Gd2Al (Pnma) was studied in r2SCAN, where its logarithmic volume derivative of the magnetic moment equals 0.01 and its hydrostatic bulk modulus equals 51.4 GPa.

Within r2SCAN, Cu2CaAs2 (P4/nmm) is found to have a stiffness matrix element C11 of 125 GPa, a stiffness matrix element C12 of 66.3 GPa, a stiffness matrix element C13 of 68.6 GPa, a stiffness matrix element C33 of 141 GPa, a stiffness matrix element C44 of 43.7 GPa and a stiffness matrix element C66 of 28.7 GPa.

Na2KAs (R3m) was studied in OFR2, where its volume per atom equals 30 A^3/atom.

Ag3Pt2La2 (C2/m) was studied in r2SCAN, where its wavelength of the dip in R(λ) equals 460 nm and its reflectivity at the dip wavelength equals 41 %.

Th2HfSnC2 (P63/mmc) was studied in PBEsol, where its bulk modulus B0 equals 115 GPa.

Ni8Mn7TaAs8 (F-43m) (double counting: fixed, kelvin: 600) was studied in r2SCAN+DMFT at 600 K with a fixed double counting, where its relative DMFT spectral weight of the magnetic ions at the poorer gap edge (taken as 0 for no gap or a gap set by a wide band) equals 0.00 %.

Within r2SCAN with HSE06 band edges, F on the O site in MoZnSr2O6 (I4/m) (site 8h at 0.22 0.3 0) (remark: further charges may be stable) is found to have an ε(+/0) − Ev of 3.04 eV and an Ec − ε(+/0) of 0.60 eV.

Within r2SCAN, EuH2SiO4 (I-42d) is found to have an electron band mass of 0.44 m_e.

CaAuInAl (C2/m) was studied in r2SCAN, where its mean imaginary part of the interband dielectric function from 800 to 2500 nm equals 27.

the ruthenium(0001)/lanthanum oxyorthosilicate (−101) (X1 oxyorthosilicate structure) interface was studied in r2SCAN+rVV10, where its equilibrium interface separation deq equals 2.05 Å.

Ca5P3H (P63/mcm) was studied in r2SCAN, where its electron polaron coupling constant α equals 2.11, its binding energy of the electron polaron equals 74 meV, its electron-polaron mass m_pol equals 1.9 m_e, its hole Fröhlich parameter αh equals 1.00, its hole polaron stabilization energy equals 34 meV and its polaronic hole mass equals 0.32 m_e.

Within r2SCAN, Zn5Pt6Sc (Cmmm) is found to have a calculated band-gap energy (incl. SOC) of 0.00 eV.